Calculated properties

SrMgAg2Ga (space group Imm2) was studied in r2SCAN, where its field gradient Vzz (Sr) equals 2.58 ×10²¹ V/m², its field gradient's asymmetry (Sr) equals 0.41, its quadrupole coupling size (Sr) equals 19.1 MHz, its highest NQR line (Sr) equals 3.13 MHz, its field gradient Vzz (Mg) equals 0.64 ×10²¹ V/m² and its field gradient's asymmetry (Mg) equals 0.25.
Within r²SCAN+U, NaLiNi(PO$_{4}$)F (space group P2$_{1}$/c, #14) is found to have a field gradient Vzz (P) of -1.25 ×10²¹ V/m², a field gradient's asymmetry (P) of 0.62, a field gradient Vzz (F) of -4.08 ×10²¹ V/m² and a field gradient's asymmetry (F) of 0.24.
SrPt4Ge2 (space group P42/mnm) was studied in r2SCAN, where its field gradient Vzz (Sr) equals 3.44 ×10²¹ V/m², its field gradient's asymmetry (Sr) equals 0.63, its quadrupole coupling size (Sr) equals 25.4 MHz, its highest NQR line (Sr) equals 4.09 MHz, its field gradient Vzz (Ge) equals 5.13 ×10²¹ V/m² and its field gradient's asymmetry (Ge) equals 0.07.
Within r2SCAN, YCo5P3 (space group Cmcm) is found to have a field gradient Vzz (Y) of -0.92 ×10²¹ V/m² and a field gradient's asymmetry (Y) of 0.90.
Cs$_{2}$SiH$_{5}$F (space group I4mm, #107) was studied in r2SCAN, where its field gradient Vzz (F) equals 8.96 ×10²¹ V/m² and its field gradient's asymmetry (F) equals 0.00.
BaRh2Zn (space group Pmmn) was studied in r2SCAN, where its field gradient Vzz (Zn) equals 8.76 ×10²¹ V/m², its field gradient's asymmetry (Zn) equals 0.14, its quadrupole coupling size (Zn) equals 25.9 MHz and its highest NQR line (Zn) equals 7.73 MHz.
Within r2SCAN, Sc$_{2}$Pt$_{3}$Si$_{5}$ (space group Ibam, #72) is found to have a field gradient Vzz (Sc) of -3.10 ×10²¹ V/m², a field gradient's asymmetry (Sc) of 0.29, a quadrupole coupling size (Sc) of 16.5 MHz and a highest NQR line (Sc) of 3.51 MHz.
Within r2SCAN, Zn$_{3}$P$_{2}$S$_{8}$ (space group P-4n2, #118) is found to have a field gradient Vzz (P) of -2.66 ×10²¹ V/m² and a field gradient's asymmetry (P) of 0.89.